Computed values

Within r²SCAN+rVV10, a self-trapped hole in BiIn2GaS6 (space group P21/m) (remark: no self-trapped carrier was found) is found to have an energy gain upon self-trapping of 0.00 eV.
Within MACE-MPA-0 (machine-learned potential), CrMo2W (space group F-43m) (-2.25% biaxial strain in the (001) plane) is found to have an average volume per atom of 14.4 Å3/atom.
Within LDA, AgGeSn (space group F-43m) is found to have a lowest zone-center optical phonon frequency (negative if imaginary) of 100.4 cm^-1.
Within r2SCAN, HgIn4Sb4Se (space group R3m) (on the lattice of HgIn4As4Se) (remark: doubtful: the gap is so narrow that the bands may be crossed or inverted) is found to have a calculated electronic band gap of 0.08 eV.
the cubic Mo (100)/tetragonal ZnP2 (001) interface was studied in r²SCAN+rVV10 with HSE06 band edges (remark: this method failed a lab check: a barrier's change between two metals on one substrate), where its Schottky barrier to the conduction band equals 1.08 eV and its Schottky barrier to the valence band equals 1.04 eV.
AgS4SrTe2 (space group I-42m) was studied in r2SCAN, where its PDOS(EF) of silver 4d orbitals per eV per atom of Ag equals 0.045, its PDOS(EF) of strontium 4d orbitals per eV per atom of Sr equals 0.014, its PDOS(EF) of tellurium 5s orbitals per eV per atom of Te equals 0.014, its PDOS(EF) of tellurium 5p orbitals per eV per atom of Te equals 0.54 and its PDOS(EF) of sulfur 3p orbitals per eV per atom of S equals 0.14.
Within r2SCAN, AsCoTa2 (space group P21/m) is found to have a volume magnetization μ0M of 0.14 T and a spin polarization ratio at the Fermi level of 16 %.
The (110) surface of NbSbF10 (space group P-1) was studied in r²SCAN+rVV10, where its surface energy σ equals 0.16 J/m².
Within r²SCAN with HSE06 band edges, Br on S's site in SrS2 (space group I4/mcm) (in the growth that favours it most) is found to have a formation energy with the Fermi level at midgap of 1.46 eV.
ordered ZnS0.5Se0.5 (space group Pmmn) was studied in PBEsol (remark: doubtful), where its DOS near EF (about ±0.2 eV) equals 0.235 states/eV per atom.
Within r2SCAN, TiCoRhPt (space group Pmmm) is found to have a Ti spin moment magnitude (with SOC) of 0.35 Bohr magnetons, a Co spin moment magnitude (with SOC) of 1.83 Bohr magnetons, a Rh spin moment magnitude (with SOC) of 0.33 Bohr magnetons and a net spin moment with SOC of 1.65 μB per formula unit.
An yttrium interstitial in BO12S3Y (space group C2/c) (in the growth that favours it most) was studied in r²SCAN with HSE06 band edges, where its formation energy at the VBM for charge state +3 equals -3.27 eV, its formation energy at the VBM for charge state +2 equals 0.27 eV, its formation energy at the VBM for charge state +1 equals 2.25 eV, its formation energy at the VBM for charge state -2 equals 13.66 eV and its formation energy at the VBM for charge state -3 equals 20.58 eV.
Within r2SCAN, GaGeZr4 (space group P4/mcc) is found to have an unscreened Drude plasma energy of 3.74 eV, a lowest principal unscreened plasma frequency of 3.25 eV, a lowest volume plasmon energy Ep of 16.90 eV, a solar energy absorption of an opaque layer of 45 %, a daylight transmission at 10 nm thickness of 26 % and a hyperbolic bandwidth of 0.00 eV.
C6H3ClF3NO (space group P21/c) was studied in r²SCAN+rVV10, where its E above hull equals 199 meV/atom, its cohesive energy (E_coh) equals 4.99 eV per atom and its theoretical density equals 1.94 g/cm^3.
LaTmS3 (space group Pnma) was studied in r2SCAN, where its number of electrons in occupied 5d states per La atom equals 1.7, its number of electrons in occupied 4f states per La atom equals 0.2, its occupied La 4f band centre relative to the VBM equals -1.63 eV, its number of electrons in occupied 5d states per Tm atom equals 1.8, its number of electrons in occupied 3p states per S atom equals 4.7 and its occupied S 3p band centre relative to the VBM equals -2.08 eV.
a CaMgS2(11-20) slab (space group P3m1) was studied in r²SCAN+rVV10, where its surface energy σ equals 0.70 J/m².
Within r²SCAN+rVV10, AgRhTe4 (space group P2/m) is found to have an ε1 at 633 nm of 2.0 and a dielectric loss factor ε″ at 633 nm wavelength of 20.
chalcopyrite AgGaS2 (space group I-42d) was studied in r²SCAN with spin–orbit coupling, where its S (undoped, τ ∝ 1/DOS, 900 K) equals -846 uV/K.
Na4NpO5 (space group I4/m) (at 600 K) was studied in r2SCAN, where its κL ∥ a (within one 100 nm grain) equals 1.8 W/(m·K), its intragranular κ_lat along the b axis (grain size 100 nm) equals 1.8 W/(m·K) and its c-axis lattice thermal conductivity of a single 100 nm grain equals 2.8 W/(m·K).
an ordered MnAs0.5Sb0.5(11-20) slab (space group P-6m2) (5.6 Å film) was studied in HISS (remark: doubtful: it includes the strain energy of another functional's geometry), where its surface energy σ equals 0.91 J/m².
AsCo3P (space group P1) was studied in r²SCAN+rVV10, where its average volume per atom equals 12.1 Å3/atom.
O6Ra2ScW (space group R-3m) was studied in r²SCAN+U, where its average electron effective mass equals 0.95 m₀.
Within r²SCAN+rVV10, As2BaCaMg (space group Cmc21) is found to have an EFG tensor eigenvalue Vzz for Ba of 5.80 ×10²¹ V/m², an electric field gradient asymmetry η at the barium nucleus of 0.99, an absolute value of the nuclear quadrupole coupling constant of barium of 33.1 MHz, a highest zero-field quadrupole resonance frequency of the Ba nuclei of 19.1 MHz, an EFG tensor eigenvalue Vzz for Ca of 1.70 ×10²¹ V/m² and an electric field gradient asymmetry η at the calcium nucleus of 0.30.
Within SevenNet-0 (machine-learned potential), Ag2CdPt (space group P-6m2) is found to have a lowest zone-center optical phonon frequency (negative if imaginary) of 29.25 cm^-1.
Ti4CrTc5 (space group P4/mmm) was studied in r2SCAN, where its local magnetic moment on Cr equals -0.25 Bohr magnetons.
Within r²SCAN with spin–orbit coupling, free holes in cation-ordered rock-salt Li3NbO4 (remark: The holes are so heavy that they may hop rather than move in bands, which the calculation assumes) is found to have a thermopower S with 1e+18 carriers/cm³ at 300 K of 828 uV/K, a thermopower S with 1e+19 carriers/cm³ at 300 K of 630 uV/K, a thermopower S with 1e+20 carriers/cm³ at 300 K of 432 uV/K and a thermopower S with 1e+21 carriers/cm³ at 300 K of 238 uV/K.
Within r²SCAN shifted to the HSE06 gap, Li3NdSe6Tm2 (space group C2/m) is found to have a refractive index at 589 nm normal to the ab plane of 2.54, a na(589 nm) of 2.69 and a RI at 589 nm (along b) of 2.69.
Within r²SCAN+rVV10, WSeS on HfS2 is found to have an interfacial binding energy (Eb) of 15.62 meV Å⁻², a vertical distance between the layers of 3.318 Å and an interface dipole of -0.021 eV.
Pt2S3 (space group R-3m) (at 300 K) was studied in r²SCAN+rVV10, where its heat-carrier mean free path (median) equals 170 nm, its median heat-carrier speed equals 2.6 km/s and its median lifetime of heat-carrying phonons equals 47 ps.
Within r²SCAN+rVV10, F3InSn (space group Cm) is found to have a magnetization M of 0.00 μ_B/atom.
Au6BiIn5 (space group R32) (+1.5% uniaxial strain along [1-100]) was studied in r2SCAN, where its average lateral strain equals -0.635 %.
In the lab, undoped CdS (cubic, F-43m) shows a band gap of 2.41 eV. A tellurium-for-cadmium substitution in zinc-blende CdS (space group F-43m) (1 in 16) was studied in DD-RSH-CAM, where its calculated maximum gap around the Fermi energy equals 1.803 eV and its calculated ε(lowest unoccupied) − ε(highest occupied) equals 1.803 eV.